{"formula": "cubic Ni6In2N", "sg": "Fm-3m", "xc": "HSE", "bulk modulus B [GPa]": 163}
{"formula": "tetragonal BaAgSeF", "sg": "P4/nmm", "xc": "r²SCAN", "bulk modulus B [GPa]": 53}
{"formula": "triclinic Fe3NS2", "sg": "P1", "xc": "r²SCAN", "bulk modulus B [GPa]": 84}
{"formula": "tetragonal BaPt2GaSi", "sg": "P4/nmm", "xc": "r²SCAN", "bulk modulus B [GPa]": 101}
{"formula": "Sm7Mo7O30", "sg": "R-3", "xc": "r²SCAN+U", "bulk modulus B [GPa]": 144}
{"formula": "Ag2WMoO6", "sg": "Fm-3m", "xc": "r²SCAN", "bulk modulus B [GPa]": 233}
{"formula": "B8 manganese monoxide", "xc": "r²SCAN+U", "bulk modulus B [GPa]": 156, "experimental value": "MnO (B1, Fm-3m): bulk modulus 142 GPa (isotherm reduced from Hugoniot, Birch-Murnaghan fit with K' fixed at 4, shock compression)"}
{"formula": "triclinic C22H30FeO4", "sg": "P-1", "xc": "r²SCAN+rVV10", "bulk modulus B [GPa]": 11}
{"formula": "monoclinic ordered SnSe0.25S0.75", "sg": "Pm", "xc": "r²SCAN+rVV10", "bulk modulus B [GPa]": 32}
{"formula": "Nd(NO3)(SO4)·3H2O", "sg": "P21/m", "xc": "r²SCAN+rVV10", "bulk modulus B [GPa]": 41}
{"formula": "La2Ni4GeAs3", "sg": "P-4m2", "xc": "r²SCAN", "bulk modulus B [GPa]": 124}
{"formula": "trigonal La3Al2CrO9", "sg": "P-3m1", "xc": "r²SCAN+U", "bulk modulus B [GPa]": 209}